DFT results

* Ru2Ge3 in Pbcn: HSE06 calculated Eg (direct) 0.87 eV, calculated fundamental gap including spin–orbit effects 0.86 eV [observed: band gap 0.52 eV (low-temperature, thermal gap)]
* YPtZn in P-62m, no. 189: r2SCAN yttrium electric field gradient (Vzz) 1.28 ×10²¹ V/m², EFG asymmetry parameter η at the Y site 0.87, zinc electric field gradient (Vzz) 2.16 ×10²¹ V/m², EFG asymmetry parameter η at the Zn site 0.25, Zn quadrupolar coupling constant CQ (absolute value) 6.37 MHz, max. NQR freq. (Zn) 1.89 MHz
* ScNiSn in Pnma, no. 62: r2SCAN compression modulus 109 GPa
* TiZrO4 in C2/m, -3% uniaxial strain along [001]: v2-sregTM (remark: doubtful) electron band mass 3.87 m_0
* Li2BeI4 in I-42m, no. 121: r²SCAN + SOC spin-splitting energy ΔE (VB) 0.00 meV, linear spin-splitting coefficient for holes 0.11 eV Å, conduction band spin-splitting energy 0.00 meV
* RbKCd2P2 in P-3m1: r²SCAN+rVV10 vibrational free energy at 50 K 25 meV per atom, vibrational free energy at 100 K 18 meV per atom, vibrational free energy at 200 K -7 meV per atom, vibrational free energy at 298 K -44 meV per atom, vibrational free energy at 600 K -200 meV per atom, vibrational free energy at 1000 K -466 meV per atom
* Sc2Hf2TaSi3 in Cmcm, no. 63: PBEsol volume per atom 17.4 Å³ per atom
* HgCd3Se4 in P-43m, no. 215, n-type carriers: HSE06 + SOC maximum power factor per unit relaxation time (PF/τ) at 300 K 1.1 ×10¹⁰ W/(m K² s), maximum power factor per unit relaxation time (PF/τ) at 600 K 3.1 ×10¹⁰ W/(m K² s), maximum power factor per unit relaxation time (PF/τ) at 900 K 5.6 ×10¹⁰ W/(m K² s)
* BaLaZr2O6 in P4/mmm: MACE-MPA-0 (machine-learned potential) stiffness matrix element C44 50.42 GPa, Poisson's ratio (Voigt–Reuss–Hill average) 0.314, polycrystalline P-wave velocity 6.309 km/s, S-wave velocity of the polycrystalline material 3.286 km/s, Debye temperature (elastic) 445.4 K
* Fe5Ru in Cmmm: r2SCAN electronic density of states near the Fermi level (within about 0.2 eV) 0.859 states/eV per atom, spin polarization P close to the Fermi level -25.53 %, largest local magnetic moment (spin contribution) 2.913 Bohr magnetons
* ZrIr2Au in P4/mmm, no. 123, under uniaxial strain of +2% in the [001] direction, other dimensions fixed: r2SCAN average nearest-neighbor distance 2.843 Å, minimum first-shell coordination distance d_min of Ir 2.843 Å, first-shell Ir bond distance (max.) 2.895 Å
* Co2NbSi2 in I4/mmm, no. 139: HSE06 volume per atom 12.4 Å³ per atom
* PrCoAl4 in Pmma: r2SCAN ħω_p 1.93 eV, rms electron group velocity at EF 3.31 ×10⁵ m/s, ρ0 × λ 50.2 ×10⁻¹⁶ Ω m², ωp,min 1.75 eV, largest principal value of ωp 2.06 eV, ρλ along the most favorable axis 46.8 ×10⁻¹⁶ Ω m²
* K2GaAlTe4 in I-4, no. 82: r²SCAN+rVV10 valence-band separation Ev1 − Ev2 0.74 eV
* Rb2PdSb2 in Cmcm: HSE06 calculated VBM–CBM gap 1.27 eV
* ScZr4 in I4/m, no. 87: PET-OMat-S (machine-learned potential) stiffness matrix element C44 36.16 GPa, Poisson's ratio (Voigt–Reuss–Hill average) 0.326, polycrystalline P-wave velocity 4.437 km/s, S-wave velocity of the polycrystalline material 2.254 km/s, Debye temperature (elastic) 263.7 K
* WNi4/GaN (10-10) interface: r²SCAN with HSE06 band edges (remark: this method failed its lab check) Schottky barrier to the conduction band 1.23 eV, Schottky barrier to the valence band 1.92 eV
* (001)-oriented Ga3AlO6 surface in P-1, no. 2, 2 O termination above GaAl, from the bulk band edges: HSE06 surface electron affinity 4.54 eV
* Cd4Zn4Se7Te in P3m1, +4.5% shear strain between [11-20] and [0001]: MACE-MPA-0+D3(BJ) (machine-learned potential) strain energy per atom 1.763 meV per atom, shear stress 0.443 GPa
* CsNiScF6 in Imma, no. 74: r²SCAN+U shifted to the HSE06 gap absorption threshold for vertical transitions at α = 1 μm⁻¹ 6.61 eV, calculated absorption onset relative to the band gap 0.41 eV, absorption threshold for vertical transitions at α = 10 μm⁻¹ 7.61 eV, direct optical absorption coefficient α at λ = 589 nm 0.00 per μm, η_max of an ideal 0.5 μm thick solar cell (direct transitions only) 0.0 %
* YScNi2 in P4/mmm, no. 123: r2SCAN ħω_p 5.80 eV, rms electron group velocity at EF 5.79 ×10⁵ m/s, ρ0 × λ 8.61 ×10⁻¹⁶ Ω m², ωp,min 5.77 eV, largest principal value of ωp 5.81 eV, ρλ along the most favorable axis 8.54 ×10⁻¹⁶ Ω m²
* Cs2Rb3NaCl6 in C2/m, no. 12: HSE06 calculated Eg (direct) 6.15 eV, calculated fundamental gap including spin–orbit effects 6.11 eV
* Hf2SeS3 in P-3m1, no. 164: HSE06 + SOC intrinsic thermopower at 900 K with a scattering rate proportional to the density of states -273 uV/K
* Hf4NSe5 in C2/m: r2SCAN average Hf Bader charge 1.88 e, average N Bader charge -2.06 e, average Se Bader charge -1.09 e